Calculated properties

Li2SiF6 (space group P321)
functional: DFT-r2SCAN
bulk modulus B0: 53 GPa

ZrIr2Pd (space group P4/mmm)
functional: DFT-PBEsol
electronic DOS in a window of about ±0.4 eV centered on the Fermi energy: 0.675 states/eV per atom

NaLiUSe3 (space group C2/m)
functional: DFT-r2SCAN
minimum lithium–selenium bond distance d_min: 2.78 Å
minimum uranium–selenium bond distance d_min: 2.82 Å
minimum sodium–selenium bond distance d_min: 2.99 Å

ZrPtSi2 (space group Cmcm)
functional: DFT-PBEsol
bulk modulus B0: 170 GPa

ordered Ga0.4Al0.6P0.6As0.4 (space group Imm2)
functional: DFT-r2SCAN
lowest zone-centre optic mode frequency (negative when imaginary): 84.51 cm⁻¹
mean phonon thermal conductivity κph at a temperature of 300 K: 34.46 W/m·K
lattice thermal conductivity (κxx + κyy + κzz)/3 at 300 K with one isotope per element: 34.97 W/m·K

LaNiPdSb2 (space group P4/nmm)
functional: DFT-r2SCAN
minimum nickel–antimony bond distance d_min: 2.51 Å
minimum palladium–antimony bond distance d_min: 2.70 Å
minimum lanthanum–palladium bond distance d_min: 3.40 Å

Li2ZnSn2 (space group I41/amd)
functional: DFT-r2SCAN
mean Bader basin volume V_Bader of Li: 3.9 Å^3
mean Bader basin volume V_Bader of Zn: 21.8 Å^3
mean Bader basin volume V_Bader of Sn: 35.9 Å^3

NaSr3RuO6 (space group R-3c), at 300 K
functional: DFT-r2SCAN
lattice thermal conductivity κL in the a direction: 4.8 W/m·K
b-axis lattice thermal conductivity: 4.8 W/m·K
phonon thermal conductivity parallel to c: 5.2 W/m·K